At the r2SCAN level, Ti4TaN4 (I4/m) shows a stiffness coefficient c11 of 536 GPa, a stiffness coefficient c12 of 172 GPa, a stiffness coefficient c13 of 135 GPa, a stiffness coefficient c33 of 482 GPa, a stiffness coefficient c44 of 137 GPa and a stiffness coefficient c66 of 170 GPa.
At the r2SCAN level, Mn7InN2 (#123) shows a stiffness coefficient c11 of 210 GPa, a stiffness coefficient c12 of 64.2 GPa, a stiffness coefficient c13 of 53.6 GPa, a stiffness coefficient c33 of 208 GPa, a stiffness coefficient c44 of 64.3 GPa and a stiffness coefficient c66 of 74.0 GPa.
According to r2SCAN+rVV10 and r2SCAN, Ag4TiTe4 (#121) has a stiffness coefficient c11 of 60.2 GPa, a stiffness coefficient c12 of 36.3 GPa, a stiffness coefficient c13 of 39.1 GPa, a stiffness coefficient c33 of 59.2 GPa, a stiffness coefficient c44 of 10.8 GPa and a stiffness coefficient c66 of 20.0 GPa.
According to r2SCAN, Ca2RhRuO6 (#14) has a stiffness coefficient c11 of 262 GPa, a stiffness coefficient c12 of 172 GPa, a stiffness coefficient c13 of 104 GPa, a stiffness coefficient c22 of 303 GPa, a stiffness coefficient c23 of 110 GPa and a stiffness coefficient c33 of 345 GPa.
At the r2SCAN level, Cu5Al (Cmmm) shows a stiffness coefficient c44 of 101 GPa, a stiffness coefficient c55 of 93.1 GPa and a stiffness coefficient c66 of 95.0 GPa.
According to r2SCAN, Ti5TaIn2 (#139) has a stiffness coefficient c11 of 194 GPa, a stiffness coefficient c12 of 41.7 GPa, a stiffness coefficient c13 of 95.6 GPa, a stiffness coefficient c33 of 159 GPa, a stiffness coefficient c44 of 83.1 GPa and a stiffness coefficient c66 of 27.3 GPa.
At the r2SCAN level, W2RhIr5 (#38) shows a stiffness coefficient c44 of 214 GPa, a stiffness coefficient c55 of 169 GPa and a stiffness coefficient c66 of 175 GPa.
According to r2SCAN+U, Na4FeO3 (#9) has a stiffness coefficient c44 of 21.6 GPa, a stiffness coefficient c55 of 25.7 GPa, a stiffness coefficient c66 of 25.3 GPa, a stiffness coefficient c15 of 12.1 GPa, a stiffness coefficient c25 of 3.1 GPa and a stiffness coefficient c35 of -0.7 GPa.
According to r2SCAN+rVV10, C10H30N4NiO6 (#2) has a stiffness coefficient c24 of 1.9 GPa, a stiffness coefficient c25 of -0.5 GPa, a stiffness coefficient c26 of 0.1 GPa, a stiffness coefficient c34 of -1.5 GPa, a stiffness coefficient c35 of -1.7 GPa and a stiffness coefficient c36 of -2.2 GPa.
At the r2SCAN level, ZrCoGa (#189) shows a stiffness coefficient c11 of 241 GPa, a stiffness coefficient c12 of 86.5 GPa, a stiffness coefficient c13 of 116 GPa, a stiffness coefficient c33 of 184 GPa and a stiffness coefficient c44 of 94.1 GPa.
At the r2SCAN level, Ba2RhPtSn4 (#38) shows a stiffness coefficient c11 of 95.6 GPa, a stiffness coefficient c12 of 65.6 GPa, a stiffness coefficient c13 of 35.0 GPa, a stiffness coefficient c22 of 112 GPa, a stiffness coefficient c23 of 38.1 GPa and a stiffness coefficient c33 of 72.6 GPa.
At the r2SCAN level, Mg4IrZn2 (#166) shows a stiffness coefficient c11 of 132 GPa, a stiffness coefficient c12 of 60.4 GPa, a stiffness coefficient c13 of 22.3 GPa, a stiffness coefficient c33 of 138 GPa, a stiffness coefficient c44 of 44.3 GPa and a stiffness coefficient c14 of -12.3 GPa.
At the r2SCAN level, BaNb2F12 (#1) shows a stiffness coefficient c11 of 25.6 GPa, a stiffness coefficient c12 of 14.8 GPa, a stiffness coefficient c13 of 13.4 GPa, a stiffness coefficient c22 of 26.0 GPa, a stiffness coefficient c23 of 17.2 GPa and a stiffness coefficient c33 of 48.7 GPa.
At the r2SCAN level, HfSb (Cmcm) shows a stiffness coefficient c44 of 44.6 GPa, a stiffness coefficient c55 of 85.6 GPa and a stiffness coefficient c66 of 82.2 GPa.
At the r2SCAN+U level, BaAgCoF6 (#1) shows a stiffness coefficient c45 of -0.7 GPa, a stiffness coefficient c46 of 4.5 GPa and a stiffness coefficient c56 of 0.1 GPa.
At the r2SCAN+U level, Co2Ti3W(PO4)6 (R3) shows a stiffness coefficient c15 of 3.8 GPa.
At the r2SCAN level, Pd4CuAl (C2/m) shows a stiffness coefficient c46 of 7.9 GPa.
According to r2SCAN, Fe4Co3 (#12) has a stiffness coefficient c46 of -1.3 GPa.
According to r2SCAN, ZrCrB4 (#55) has a stiffness coefficient c44 of 219 GPa, a stiffness coefficient c55 of 218 GPa and a stiffness coefficient c66 of 257 GPa.
According to r2SCAN+rVV10, C18H12Br5Fe2N6S6 (#146) has a stiffness coefficient c11 of 21.9 GPa, a stiffness coefficient c12 of 10.7 GPa, a stiffness coefficient c13 of 10.2 GPa, a stiffness coefficient c33 of 18.4 GPa, a stiffness coefficient c44 of 7.8 GPa and a stiffness coefficient c14 of -0.7 GPa.
According to r2SCAN, ZnAs2 (zinc diarsenide) (#98) has a stiffness coefficient c11 of 72.1 GPa, a stiffness coefficient c12 of 49.3 GPa, a stiffness coefficient c13 of 33.5 GPa, a stiffness coefficient c33 of 111 GPa, a stiffness coefficient c44 of 44.2 GPa and a stiffness coefficient c66 of 53.4 GPa.
According to r2SCAN+rVV10, Sr2Pt2Sb (#15) has a stiffness coefficient c44 of 33.8 GPa, a stiffness coefficient c55 of 39.6 GPa, a stiffness coefficient c66 of 35.5 GPa, a stiffness coefficient c15 of -7.1 GPa, a stiffness coefficient c25 of 3.9 GPa and a stiffness coefficient c35 of -8.2 GPa.
At the r2SCAN level, Y2WCrSi2C (#8) shows a stiffness coefficient c11 of 260 GPa, a stiffness coefficient c12 of 91.1 GPa, a stiffness coefficient c13 of 66.2 GPa, a stiffness coefficient c22 of 198 GPa, a stiffness coefficient c23 of 93.8 GPa and a stiffness coefficient c33 of 247 GPa.
At the r2SCAN level, LaCu2Al10 (#69) shows a stiffness coefficient c44 of 55.1 GPa, a stiffness coefficient c55 of 36.9 GPa and a stiffness coefficient c66 of 52.2 GPa.
According to r2SCAN, Nb3GeC (#63) has a stiffness coefficient c11 of 348 GPa, a stiffness coefficient c12 of 169 GPa, a stiffness coefficient c13 of 149 GPa, a stiffness coefficient c22 of 279 GPa, a stiffness coefficient c23 of 160 GPa and a stiffness coefficient c33 of 416 GPa.
According to r2SCAN, Ca5TaN5 (Pbcm) has a stiffness coefficient c11 of 161 GPa, a stiffness coefficient c12 of 35.7 GPa, a stiffness coefficient c13 of 74.4 GPa, a stiffness coefficient c22 of 180 GPa, a stiffness coefficient c23 of 57.2 GPa and a stiffness coefficient c33 of 170 GPa.
At the r2SCAN level, Ba2CaIrO6 (Fm-3m) shows a stiffness coefficient c11 of 245 GPa, a stiffness coefficient c12 of 60.2 GPa and a stiffness coefficient c44 of 54.2 GPa.
At the r2SCAN+rVV10 level, Ag2SnGeTe4 (Fmm2) shows a stiffness coefficient c11 of 48.5 GPa, a stiffness coefficient c12 of 19.8 GPa, a stiffness coefficient c13 of 25.5 GPa, a stiffness coefficient c22 of 106 GPa, a stiffness coefficient c23 of 34.4 GPa and a stiffness coefficient c33 of 36.4 GPa.
At the r2SCAN+rVV10 level, Li2SnSe3 (#9) shows a stiffness coefficient c46 of -1.1 GPa.
At the r2SCAN+rVV10 level, CaAl2Se4 (#66) shows a stiffness coefficient c44 of 10.3 GPa, a stiffness coefficient c55 of 25.2 GPa and a stiffness coefficient c66 of 27.8 GPa.
According to r2SCAN, Nd3Tl (#221) has a stiffness coefficient c11 of 67.8 GPa, a stiffness coefficient c12 of 27.6 GPa and a stiffness coefficient c44 of 28.5 GPa.
At the r2SCAN level, Sc8CuIn3 (#186) shows a stiffness coefficient c11 of 131 GPa, a stiffness coefficient c12 of 57.2 GPa, a stiffness coefficient c13 of 37.7 GPa, a stiffness coefficient c33 of 124 GPa and a stiffness coefficient c44 of 45.9 GPa.